Pd2Zn3Al (No. 15)
functional: r2SCAN meta-GGA
CIELAB lightness L*: 80
color coordinate a*: 2
CIELAB b*: 5
C* value in CIELAB color space: 6

BaCu2BSe4 (No. 121)
functional: r2SCAN meta-GGA
CIELAB lightness L*: 49
color coordinate a*: -2
CIELAB b*: -10
C* value in CIELAB color space: 11

HfCo5B2 (No. 71)
functional: r2SCAN meta-GGA
CIELAB lightness L*: 80
color coordinate a*: 0.00
CIELAB b*: 0.00
C* value in CIELAB color space: 0.00

Sc6Rh2Zn (No. 71)
functional: r2SCAN meta-GGA
CIELAB lightness L*: 79
color coordinate a*: 1
CIELAB b*: 5
C* value in CIELAB color space: 5

Pd6AgZn5 (No. 71)
functional: r2SCAN meta-GGA
CIELAB lightness L*: 80
color coordinate a*: 3
CIELAB b*: 5
C* value in CIELAB color space: 6

Sc5HfIr6 (No. 71)
functional: r2SCAN meta-GGA
CIELAB lightness L*: 74
color coordinate a*: 6
CIELAB b*: 19
C* value in CIELAB color space: 19

Pd3TlH (No. 221)
functional: r2SCAN meta-GGA
CIELAB lightness L*: 87
color coordinate a*: 0.00
CIELAB b*: 7
C* value in CIELAB color space: 7

Cu2Au6Zn (No. 136)
functional: r2SCAN meta-GGA
CIELAB lightness L*: 85
color coordinate a*: 6
CIELAB b*: 18
C* value in CIELAB color space: 19

Cu15AuAl4 (No. 123)
functional: r2SCAN meta-GGA
CIELAB lightness L*: 84
color coordinate a*: 14
CIELAB b*: 15
C* value in CIELAB color space: 20

Zr6MoRh (No. 139)
functional: r2SCAN meta-GGA
CIELAB lightness L*: 81
color coordinate a*: -2
CIELAB b*: 1
C* value in CIELAB color space: 2

MgIn19 (P4/mmm)
functional: r2SCAN meta-GGA
CIELAB lightness L*: 96
color coordinate a*: 0.00
CIELAB b*: 0.00
C* value in CIELAB color space: 0.00

HfMoP (P-62m)
functional: r2SCAN meta-GGA
CIELAB lightness L*: 77
color coordinate a*: -2
CIELAB b*: 0.00
C* value in CIELAB color space: 2

Pt5ZnGe (No. 123)
functional: r2SCAN meta-GGA
CIELAB lightness L*: 83
color coordinate a*: -2
CIELAB b*: -3
C* value in CIELAB color space: 3

Ca2Pt3AuSn4 (P-4m2)
functional: r2SCAN meta-GGA
CIELAB lightness L*: 83
color coordinate a*: -4
CIELAB b*: 12
C* value in CIELAB color space: 13

Ba2Pt4AuSn3 (No. 115)
functional: r2SCAN meta-GGA
CIELAB lightness L*: 78
color coordinate a*: 2
CIELAB b*: 9
C* value in CIELAB color space: 9

Y2Pd7Al12 (No. 174)
functional: r2SCAN meta-GGA
CIELAB lightness L*: 77
color coordinate a*: 2
CIELAB b*: 2
C* value in CIELAB color space: 3

Mg2NbRh4In (No. 123)
functional: r2SCAN meta-GGA
CIELAB lightness L*: 79
color coordinate a*: 0.00
CIELAB b*: 1
C* value in CIELAB color space: 1

InSn2GeTe4 (No. 10)
functional: r²SCAN+rVV10
CIELAB lightness L*: 87
color coordinate a*: 2
CIELAB b*: 0.00
C* value in CIELAB color space: 2

LaIrSbO (No. 129)
functional: r2SCAN meta-GGA
CIELAB lightness L*: 71
color coordinate a*: -5
CIELAB b*: 10
C* value in CIELAB color space: 11

Pd5SnSe (P4/mmm)
functional: r2SCAN meta-GGA
CIELAB lightness L*: 80
color coordinate a*: 2
CIELAB b*: 2
C* value in CIELAB color space: 3

ScGa3 (P63/mmc)
functional: r2SCAN meta-GGA
CIELAB lightness L*: 85
color coordinate a*: -3
CIELAB b*: 1
C* value in CIELAB color space: 3

LaRhGeF (No. 129)
functional: r2SCAN meta-GGA
CIELAB lightness L*: 73
color coordinate a*: 0.00
CIELAB b*: 4
C* value in CIELAB color space: 4

BaNiAgP (No. 129)
functional: r2SCAN meta-GGA
CIELAB lightness L*: 73
color coordinate a*: -4
CIELAB b*: 3
C* value in CIELAB color space: 5

Sr4AgAuN (No. 63)
functional: r2SCAN meta-GGA
CIELAB lightness L*: 65
color coordinate a*: -1
CIELAB b*: 5
C* value in CIELAB color space: 5

TiMn2Ga4 (No. 139)
functional: r2SCAN meta-GGA
CIELAB lightness L*: 76
color coordinate a*: -1
CIELAB b*: 2
C* value in CIELAB color space: 2

LaSn2Bi2 (No. 63)
functional: r²SCAN+rVV10
CIELAB lightness L*: 87
color coordinate a*: 2
CIELAB b*: 2
C* value in CIELAB color space: 3

TaWMo (No. 156)
functional: r2SCAN meta-GGA
CIELAB lightness L*: 80
color coordinate a*: 2
CIELAB b*: 0.00
C* value in CIELAB color space: 2

V5W6Mo (No. 71)
functional: r2SCAN meta-GGA
CIELAB lightness L*: 80
color coordinate a*: 1
CIELAB b*: 1
C* value in CIELAB color space: 1

Sc4Ag3Al (R-3m)
functional: r2SCAN meta-GGA
CIELAB lightness L*: 73
color coordinate a*: 1
CIELAB b*: 0.00
C* value in CIELAB color space: 1

La2AuGa (No. 11)
functional: r2SCAN meta-GGA
CIELAB lightness L*: 80
color coordinate a*: -4
CIELAB b*: 7
C* value in CIELAB color space: 8

CoP (No. 62)
functional: r2SCAN meta-GGA
CIELAB lightness L*: 75
color coordinate a*: 0.00
CIELAB b*: 8
C* value in CIELAB color space: 8

KLi4Ag3F12 (Im-3)
functional: r2SCAN meta-GGA
CIELAB lightness L*: 40
color coordinate a*: 1
CIELAB b*: -6
C* value in CIELAB color space: 7